- CoBaF4 [Cmc2_1]: r²SCAN0 conventional cell volume 354.5 Å³, number of atoms in the cell 24